thortveitite (Sc2Si2O7) (space group C2/m), Bi substituting for Si, 1 in 8 by DFT-LDA (remark: doubtful: it includes the strain energy of another functional's geometry) -> substitution energy 8.70 eV
Sn3TaS8 (space group #10), Se atom occupying a S lattice site (Se_{S}) (site 1 of 4), 1/16 substitution by rVV10 -> substitution energy 0.31 eV
YScN2 (space group C2), C substituting for N (site 1 of 3), 1 in 24 by r²SCAN -> substitution energy 4.18 eV
Cr2SrP2 (space group #139), La atom occupying a Sr lattice site (La_{Sr}), 1/5 substitution by SevenNet-0 (machine-learned potential) -> substitution energy -0.53 eV
ordered CuGa0.5Al0.5Se2 (space group #121), Cd atom occupying an Al lattice site (Cd_{Al}), 1/5 substitution by SevenNet-l3i5 (machine-learned potential) -> substitution energy 0.91 eV
Ti5As2S (space group #55), O atom occupying a S lattice site (O_{S}), 1/4 substitution by r²SCAN -> substitution energy -1.83 eV
cinnabar-type mercury oxide, Mn atom occupying a Hg lattice site (Mn_{Hg}), 1/12 substitution by r²SCAN+rVV10 (remark: doubtful) -> substitution energy -2.56 eV
CuAg12Au3 (space group #123), Hg atom occupying an Au lattice site (Hg_{Au}) (site 1 of 2), 1/6 substitution by GGA-PBEsol -> substitution energy 0.05 eV
BiTl2AsTe4 (space group #10), Sn atom occupying an As lattice site (Sn_{As}), 1/4 substitution by r²SCAN -> substitution energy -0.69 eV
SnY4PTe2 (space group #10), I atom occupying a Te lattice site (I_{Te}) (site 1 of 2), 1/8 substitution by r²SCAN+SOC (remark: doubtful: it includes the strain energy of another functional's geometry) -> substitution energy 0.75 eV
HfCuTlS3 (space group #63), Br atom occupying a S lattice site (Br_{S}) (3-fold site), 1/18 substitution by HSE (remark: doubtful) -> substitution energy 0.95 eV
CuBaGe3 (space group #107), Sr atom occupying a Ba lattice site (Sr_{Ba}), 1/5 substitution by HSE -> substitution energy 0.21 eV